monoclinic LiSr2Co2N3 (C2/c, monoclinic); DFT-r2SCAN; magnitude of C_Q(Sr): 38.5 MHz; highest zero-field quadrupole resonance frequency of the Sr nuclei: 6.20 MHz; principal component of the electric field gradient at the cobalt site: -5.61 ×10²¹ V/m²; quadrupole asymmetry parameter for cobalt: 0.91; magnitude of C_Q(Co): 57.0 MHz; highest zero-field quadrupole resonance frequency of the Co nuclei: 11.1 MHz
SrScIrO6 (P312); DFT-r2SCAN; shear modulus G: 38.3 GPa; elastic modulus (E): 101 GPa; Poisson's ratio: 0.32; ρ: 5.44 g/cm3; modulus of hydrostatic compression: 83.9 GPa; A^U: 0.97
monoclinic CaLaFeMoO6 (Pc, monoclinic); r²SCAN+U shifted to the HSE06 gap; long-wavelength refractive index: 2.51; ion-clamped dielectric constant: 6.30; refractive index n (λ = 589 nm): 1.99; zero-frequency electronic birefringence Δn(0): 0.127; birefringence at a wavelength of 589 nm: 0.485; direct absorption edge (α = 1 μm⁻¹): 1.33 eV
monoclinic YSbSe3 (P21/m, monoclinic), tellurium replacing antimony (Te_Sb); r²SCAN+rVV10 with HSE06 band edges; (+/0) CTL above the VBM: 0.64 eV; (+/0) CTL below the CBM: 0.70 eV; (0/-) CTL above the VBM: 0.66 eV; (0/-) CTL below the CBM: 0.67 eV